First-principles data

Formula; Symmetry; Functional; E_f [eV/atom]
Sc5IrIn4; P4/mmm, #123; MACE-MPA-0 (machine-learned potential); -0.56